Computed values

Task: estimate the r2SCAN+rVV10 result for hexagonal MoP(0001)/tetragonal CdAs2(110) (remark: this method failed a lab check: work of separation).
Answer: work of separation per unit area 3.64 J m-2

Task: estimate the HSE06 + spin-orbit coupling result for hole carriers in Al6Ca4O13 (I-43m) (remark: The holes are so heavy that they may hop rather than move in bands, which the calculation assumes).
Answer: maximum S²σ/τ at 300 K 1.1 ×10¹⁰ W/(m K² s), maximum S²σ/τ at 600 K 1.4 ×10¹⁰ W/(m K² s) and maximum S²σ/τ at 900 K 2.6 ×10¹⁰ W/(m K² s)

Task: estimate the PET-MAD-S 1.6 (machine-learned potential) result for IrRu5V2 (Amm2).
Answer: lowest optical phonon frequency at Γ (imaginary shown as negative) 68.61 1/cm

Q: What does hybrid DFT (HSE06) give for CaPdGe (P21/c)?
A: The theoretical band gap E_g is 0.0 eV.

Q: What does r2SCAN+rVV10 give for SrNiC (P4/nmm)?
A: The ε_1 at 633 nm is -6.4 and the imaginary part of the dielectric function at 633 nm is 8.0.

Q: What does r2SCAN+rVV10 give for USc3Tl4Se8 (R-3m)?
A: The splitting between the top valence band and the next same-spin band is 0.00 eV.

Task: estimate the DFT (r2SCAN) result for epsilon-TaN (P-62m).
Answer: electronic density of states N(E_F) with SO coupling 0.08 per eV per atom and cohesion energy calculated with SO coupling 7.50 eV/atom
Experiment gives it a cohesive energy of 7.8 eV per atom (hexagonal, atomization enthalpy at 298 K, thermochemical cycle).

Q: What does r2SCAN+rVV10 give for cubic NaF(100)/cubic CdO(100), lattice match 2?
A: The work of separation per unit area is 0.388 J m-2, the closest atomic contact across the interface is 2.67 Å and the dipole potential step across the interface is -0.385 eV.

Task: estimate the DFT (r2SCAN) result for zinc-blende BeO.
Answer: vibrational free energy F_vib at T = 50 K 118 meV per atom, vibrational free energy F_vib at T = 100 K 118 meV per atom, vibrational free energy F_vib at T = 200 K 116 meV per atom, vibrational free energy F_vib at T = 298 K 112 meV per atom, vibrational free energy F_vib at T = 600 K 72 meV per atom and vibrational free energy F_vib at T = 1000 K -30 meV per atom

Task: estimate the DFT (r2SCAN) result for a neutral vacant arsenic site (Va_{As}) in Fe4Ca2KAs4F2 (I4/mmm) (Wyckoff position 4e at (0, 0, 0.43), As-rich limit) (remark: Another defect let the crystal relax to a form that is 2 meV per atom lower, so the crystal may be unstable, though in a metal so small a gain may come from the sampling of k-points).
Answer: energy of formation 2.6 eV

Task: estimate the DFT (r2SCAN) result for Mg4Pd5Ag (P4/mmm).
Answer: bare Drude plasma energy 6.11 eV, unscreened plasma energy (minimum over polarisation directions) 5.13 eV, localized surface plasmon resonance quality factor −ε_1/ε_2 at 633 nm 0.76, solar absorptance α_s (opaque) 28 %, fraction of daylight transmitted by a 10-nm-thick film 37 % and hyperbolic bandwidth 0.00 eV

Q: What does DFT (r2SCAN) give for AgOsTh2 (P2_1/m)?
A: The reflectivity at 450 nm is 53 %, the reflectivity at 550 nm is 53 %, the reflectivity at 633 nm is 53 % and the reflectivity at 650 nm is 54 %.

Task: estimate the r2SCAN + spin-orbit coupling result for hole carriers in ordered Sr0.8Ca0.2S (I4/mmm).
Answer: peak relaxation-time-normalized power factor at 300 K with S at least 100 μV K⁻¹ in absolute value 8.2 ×10¹⁰ W/(m K² s)

Q: What does DFT (PBEsol) give for PdRhNaSb(100) (P4/nmm)?
A: The surface energy γ is 0.6 J m-2.

Task: estimate the DFT (r2SCAN) result for SrGaF6 (R-3m) (remark: elastically unstable).
Answer: mass density 4.46 g/cm^3

Q: What does DFT (r2SCAN) give for Pd4MgSc5 (P4/mmm) (remark: metallic, and in good metals electrons carry most of the heat)?
A: The Pugh ratio (K/G) is 2.48, the speed of longitudinal sound waves is 4.79 km/s, the transverse speed of sound is 2.45 km/s, the average sound velocity is 2.75 km/s, the Debye temp. is 307 K and the lower limit of lattice thermal conductivity is 0.76 W/m·K.

Task: estimate the r2SCAN+rVV10 result for PdSiSeS2 (C2/m).
Answer: vibrational free energy F_vib at T = 50 K 45 meV per atom, vibrational free energy F_vib at T = 100 K 42 meV per atom, vibrational free energy F_vib at T = 200 K 27 meV per atom, vibrational free energy F_vib at T = 298 K 3 meV per atom, vibrational free energy F_vib at T = 600 K -111 meV per atom and vibrational free energy F_vib at T = 1000 K -320 meV per atom

Q: What does r2SCAN+rVV10 with HSE06 band edges give for the monolayer phosphorene/ZrN(100) interface (remark: this method failed a lab check: a barrier's change between two contacts, against spectra)?
A: The Schottky barrier height for electrons is 0.128 eV and the Schottky barrier height for holes is 1.39 eV.

Task: estimate the DFT (r2SCAN) result for Ga2BiS4(110) (P4/nnc) (terminated by a half-occupied layer of Bi over S, from the bulk band edges).
Answer: valence band maximum below the vacuum level 5.7 eV

Q: What does r2SCANh give for KNa3(O2)4 (C2/m)?
A: The magnetic moment is 0.0 Bohr magnetons per atom.

Task: estimate the DFT (r2SCAN) result for GaZnAu2Sc4 (R-3m).
Answer: modulus of rigidity (G) 32.3 GPa, Young modulus 87.4 GPa, Poisson's ratio σ 0.35, mass density 7.70 g/cm^3, modulus of hydrostatic compression 97.4 GPa and universal elastic anisotropy index 2.4

Task: estimate the PET-MAD-S 1.6 (machine-learned potential) result for In3AlZn2Sc6 (I4mm).
Answer: cell volume per atom 21 Å³/atom

Q: What does DFT (r2SCAN) give for Cu2Am (P6/mmm)?
A: The V_zz at the Cu nucleus is 4.35 ×10²¹ V/m², the η of the EFG at Cu is 0.07, the Cu quadrupolar coupling constant C_Q (absolute value) is 23.2 MHz and the highest pure quadrupole resonance frequency of copper is 11.6 MHz.

Q: What does DFT (r2SCAN) give for the (01-12) surface of NiIr2F9 (P321) (ending in IrF3 over F)?
A: The E_vac − E_F is 7.0 eV.

Q: What does MACE-MPA-0+D3(BJ) (machine-learned potential) give for ordered AlTe0.5Se0.5 (R3m)?
A: The lowest optical phonon frequency at Γ (imaginary shown as negative) is 59.20 1/cm.

Q: What does DFT (r2SCAN) give for KPH2S2 (C2/c)?
A: The constant-volume specific heat capacity at 298 K is 0.729 kJ/(kg K).

Task: estimate the DFT (r2SCAN) result for Sr2AuSn3 (Cm).
Answer: closest Au–Sn contact distance 2.81 Å, closest Sr–Au contact distance 3.37 Å and closest Sr–Sn contact distance 3.41 Å

Task: estimate the r2SCAN shifted to the HSE06 gap + spin-orbit coupling result for Rb5PaSe5 (C2/m).
Answer: long-wavelength limit of the optical refractive index n_∞ 2.05, electronic dielectric constant 4.19, real part of the complex refractive index at 589 nm 2.26, zero-frequency electronic birefringence Δn(0) 0.043, birefringence Δn at 589 nm 0.211 and direct absorption edge (α = 1 μm⁻¹) 2.37 eV

Q: What does DFT (r2SCAN) give for a hole trapped by its own lattice distortion in AgKO (I4/mmm) (remark: no self-trapped carrier was found)?
A: The polaron stabilization energy is 0.00 eV.

Task: estimate the r2SCAN+rVV10 result for C6H16Cu2F4N2O6P2 (P2_1/c).
Answer: enthalpy of formation -1.0 eV/atom

Task: estimate the r2SCAN+rVV10 result for C13H10FNO4S (Pc).
Answer: electron DOS mass m_de 4.0 m_0, conduction band effective density of states N_c at 300 K 2e+20 per cm³, CB1–CB2 separation 0.00 eV, valence-band hole effective mass 4.2 m_0, m_h* (DOS) 9.2 m_0 and effective DOS N_v (T = 300 K) 7e+20 per cm³

Q: What does HISS+SOC give for the (110) surface of InGa2Sb3 (Cmc21) (13.0 Å film)?
A: The theoretical band gap E_g is 1.2 eV.